Computed values

HSE03 run on Co3V2 in Cmcm, no. 63 finished: theoretical electronic band gap = 0.00 eV
DFT (r2SCAN) run on CdCuPr in P-62m, no. 189, (0001) surface plane, top layer Cu2Cd3, then Pr3Cu finished: electron work function = 3.92 eV
DFT (r2SCAN) run on NiC2N4H2 in Pnnm, no. 58 finished: hole effective mass along [001] = 0.93 mₑ, effective mass of holes in the b direction = 3.3 mₑ, hole eff. mass (a direction) = 6.5 mₑ
DFT (r2SCAN) run on Ga2Pt9V in P4/mmm, no. 123 finished: incompressibility = 243 GPa
r²SCAN+SOC run on CuC3N3H4Br in P-1, no. 2, mobile holes (h⁺) (remark: The holes are so heavy that they may hop rather than move in bands, which the calculation assumes) finished: maximum power factor divided by relaxation time at 300 K = 4.3 ×10¹⁰ W/(m K² s), maximum power factor divided by relaxation time at 600 K = 4.9 ×10¹⁰ W/(m K² s), maximum power factor divided by relaxation time at 900 K = 4.9 ×10¹⁰ W/(m K² s)
DFT (r2SCAN) run on Ga6Cu6La in Immm, no. 71 finished: width of the photon-energy range with hyperbolic dispersion = 0.00 eV, average interband ε₂ between 800 and 2500 nm = 37
r²SCAN+SOC run on ordered In0.875Al0.125Sb in F-43m, no. 216, conduction electrons (remark: The undoped crystal's own electrons and holes change the coefficient by 10 μV/K or more up to 10¹⁸ per cm³ at 600 K and up to 10¹⁸ at 900 K, and the second set's often at heavier doping and lower temperature too. Those values hang on the gap, and on giving electrons and holes the same relaxation time. r2SCAN usually makes a gap too narrow. HSE06 gives these bands a gap of 0.38 eV) finished: maximum power factor divided by relaxation time at 300 K = 1.4 ×10¹⁰ W/(m K² s), maximum power factor divided by relaxation time at 600 K = 12 ×10¹⁰ W/(m K² s), maximum power factor divided by relaxation time at 900 K = 30 ×10¹⁰ W/(m K² s)
r²SCAN+rVV10 with HSE06 band edges run on SrThBr6 in Pmma, Y on Th's site (remark: further charges may be stable) finished: ε(0/−1) − E_v = 0.90 eV, E_c − ε(0/−1) = 2.91 eV
DFT (r2SCAN) run on half-Heusler PdTiGe, +1.5% biaxial strain in the (110) plane finished: lowest optical phonon frequency at Γ (imaginary shown as negative) = 195.7 1/cm
HSE06+SOC run on CsCa(N3)3·H2O in P-1, holes (remark: The holes are so heavy that they may hop rather than move in bands, which the calculation assumes) finished: thermoelectric power (TEP) at 900 K with doping of 1e+18 per cubic centimetre = 835 μV/K, thermoelectric power (TEP) at 900 K with doping of 1e+19 per cubic centimetre = 637 μV/K, thermoelectric power (TEP) at 900 K with doping of 1e+20 per cubic centimetre = 439 μV/K, thermoelectric power (TEP) at 900 K with doping of 1e+21 per cubic centimetre = 245 μV/K
r²SCAN+rVV10 shifted to the HSE06 gap run on C16H16N2O5S in P21 finished: n (λ = 589 nm, E at 30° to a) = 1.69, n (λ = 589 nm, E at 39° to c) = 1.85, RI at 589 nm (along b) = 1.86
DFT (r2SCAN) run on MoSc6O12 in R-3, no. 148 finished: r2SCAN-calculated gap in the absence of spin-orbit effects = 2.81 eV
DFT (r2SCAN) run on TiMn2N3 in P4/mmm, no. 123 finished: formation energy from the elements = -1.04 eV per atom
DFT (r2SCAN) run on CuRu5Si4 in P4/mmm, no. 123 finished: real relative permittivity (n² − k²) at 633 nm = -0.91, absorptive part ε_2 of the complex permittivity for 633 nm light = 13
DFT (r2SCAN) run on Ba5Sr3Ni2 in Ibam finished: average net Bader charge per Ba atom = 0.50 e, average net Bader charge per Sr atom = 0.34 e, average net Bader charge per Ni atom = -1.77 e
DFT (r2SCAN) run on MoMnSr2N4 in Pmmn, no. 59 finished: mean Bader atomic volume of strontium = 17.7 Å³, mean Bader atomic volume of manganese = 13.4 Å³, mean Bader atomic volume of molybdenum = 12.3 Å³, mean Bader atomic volume of nitrogen = 16.5 Å³